crystal; space group; functional; constant-volume heat capacity at 50 K [J/(mol K)]; constant-volume heat capacity at 100 K [J/(mol K)]; constant-volume heat capacity at 200 K [J/(mol K)]; constant-volume heat capacity at 298 K [J/(mol K)]; constant-volume heat capacity at 600 K [J/(mol K)]; constant-volume heat capacity at 1000 K [J/(mol K)]
Tb₂Cu(SO₄)₂(TeO₃)₂; P-1, No. 2; r2SCAN; 76; 178; 300; 372; 466; 500